DFT results

[r2SCAN] Zn2HfTiN4 (space group Pm): conventional cell volume = 90.88 Å³, number of formula units Z = 1
[optB86b-vdW] BiSbTe2S (space group R3m): conventional cell volume (hexagonal axes, Z = 3) = 460.9 Å³